{"formula": "La2Rh3Al9", "sg": "C2/c", "xc": "r2SCAN", "Al 3p orbital occupancy per atom": 2.1, "centroid of the occupied Al 3p PDOS (E_F = 0) [eV]": -3.22}